Simulation summary

Compound; Space group; Case; Theory; Remark; Result
delafossite cuprous ferrite; -; -; Meep, on r2SCAN+U with the gap of HSE06; -; "WGP ER (λ = 248 nm) 37.9 dB; wire-grid transmittance T at λ = 248 nm 44 %"
Y2MgRu3; P63/mmc; -; r²SCAN; -; net spin moment 0.33 Bohr magnetons per atom
Ru4CoNi3 intermetallic; #44; pressurized to 5 GPa; BEEF-vdW; -; "near-Fermi-level density of states (DOS, window half-width ≈ 0.2 eV) 1.131 states/eV per atom; near-EF spin polarization -4.15 %; largest local spin magnetic moment μ_spin 1.040 μB"
Na2ZnSiSe4; I-4; -; r²SCAN; -; cell volume per atom 25.6 Å^3/atom
Ag2 As1 In1 Te4; #82; -; r2SCAN+rVV10; -; "energy above the convex hull 110 meV atom⁻¹; cohesive energy Ec 2.83 eV per atom; density 5.70 g/cm³; heat of formation with spin-orbit effects included -0.065 eV per atom"
Al2 Ga1 P2 Sb1 (100); #119; 10.0 Å slab; HLE16; -; surface ionisation energy 6.08 eV
MgSnVO3F3; P21; -; r2SCANh; the magnetic order is undecided; "maximum local magnetic moment 1.49 μB; magnetic polarization J 0.23 T; min(E_non-FM) − EFM 0.0 meV per magnetic atom"
Na3POS3; Cmc21; electrons; HSE06 with spin–orbit coupling; -; "maximum power factor per unit relaxation time (PF/τ) at 300 K 5.3 ×10¹⁰ W/(m K² s); maximum power factor per unit relaxation time (PF/τ) at 600 K 16 ×10¹⁰ W/(m K² s); maximum power factor per unit relaxation time (PF/τ) at 900 K 28 ×10¹⁰ W/(m K² s)"
strontium manganese zirconium selenide (Sr2MnZrSe5); #36; -; r2SCAN+rVV10; -; "density of states effective mass for electrons 1.1 m_e; conduction band effective density of states Nc at 300 K 2.9e+19 per cm³; energy of the next same-spin conduction band above the lowest conduction band 0.14 eV; hole effective mass mp* 2.0 m_e; density of states effective mass of holes 2.3 m_e; valence band effective density of states Nv at 300 K 8.7e+19 per cm³"
rubidium potassium thallium iodide (RbKTl2I4); #10; -; HSE06; -; "calculated smallest valence-to-conduction band separation at the same k-point 3.76 eV; calculated band gap with SOC 3.38 eV; calculated smallest same-k valence-to-conduction gap with SOC 3.38 eV"
In1 Sb1 Se4; #10; -; HSE06 with spin–orbit coupling; -; "ratio of electrical conductivity to relaxation time at 300 K without doping 0.27 ×10¹⁸ per Ω m s; ratio of electrical conductivity to relaxation time at 600 K without doping 2.0 ×10¹⁸ per Ω m s; ratio of electrical conductivity to relaxation time at 900 K without doping 4.9 ×10¹⁸ per Ω m s"
tungsten molybdenum selenide (W2MoSe6); #187; (0001)-plane biaxial strain: +0.75%; rev-vdW-DF2; -; "mh* (harmonic average over directions) 0.950 m_e; E_strain 1.472 meV atom⁻¹; mean in-plane normal stress in the tension-positive convention 1.561 GPa"
barium yttrium neptunium sulfide (Ba2YNpS6); #14; -; r2SCAN+rVV10; -; formation enthalpy -2.16 eV per atom
NdCuSn intermetallic; #186; -; r²SCAN; -; cell volume per atom 23.2 Å^3/atom
cadmium iridium chloride (CdIrCl6); #5; -; r2SCAN+rVV10; -; DOS at EF 0.56 per eV per atom
cesium potassium arsenide (CsK2As); #225; -; HSE06; -; "lattice constant a 8.329 angstrom; density 3.288 g/cm³; mean nearest-neighbour distance 3.607 angstrom"
Zn2GeAs2I2; P-4m2; -; HSE06; -; calculated smallest valence-to-conduction band separation at the same k-point 1.25 eV
BaPtBi3 intermetallic; #31; -; vdW-DF3-opt2; doubtful: it includes the strain energy of another functional's geometry; formation enthalpy -0.50 eV per atom
β-Si3N4; P63/m; O on N's site next to a vacancy of N; r²SCAN; -; "metastable trap level Et − Ev (+/2+) 1.56 eV; metastable trap level Et − Ev (0/+) 1.18 eV"
Na2ZnSiO4; Pc; holes; r2SCAN with spin–orbit coupling; The holes are so heavy that they may hop rather than move in bands, which the calculation assumes; "maximum power factor per unit relaxation time (PF/τ) at 300 K 13 ×10¹⁰ W/(m K² s); maximum power factor per unit relaxation time (PF/τ) at 600 K 17 ×10¹⁰ W/(m K² s); maximum power factor per unit relaxation time (PF/τ) at 900 K 16 ×10¹⁰ W/(m K² s)"
strontium copper iridium oxide (Sr3CuIrO6); #15; -; r²SCAN; -; "minimum copper–oxygen bond distance d_min 1.98 angstrom; minimum iridium–oxygen bond distance d_min 2.00 angstrom; minimum strontium–oxygen bond distance d_min 2.48 angstrom"
Mg4TeSe2S; P-4m2; Te vacancy, in the growth that favours it most; r2SCAN+rVV10 with HSE06 band edges; -; "formation energy (charge +2, Fermi level at VBM) -1.05 eV; formation energy (charge +1, Fermi level at VBM) 0.15 eV; formation energy (charge 0, Fermi level at VBM) 1.35 eV; formation energy (charge -1, Fermi level at VBM) 3.80 eV; formation energy (charge -2, Fermi level at VBM) 7.09 eV"
CoZnGe; P42/mmc; -; r²SCAN; -; "imaginary part of the interband dielectric function at 3 eV 12; imaginary part of the interband dielectric function at 5 eV 11"
Fm-3m ThN(100) on P63/mmc Ho(10-10); -; -; r2SCAN+rVV10; -; "work of separation W_sep 1.95 J/m²; shortest interatomic distance across the interface 2.42 angstrom; contact potential difference V_CPD -1.02 eV"